DFT results

According to PBEsol, wolframite-type nickel molybdate (remark: not the ground state) has a lowest optical phonon at the zone centre (negative if imaginary) of 113.1 cm⁻¹.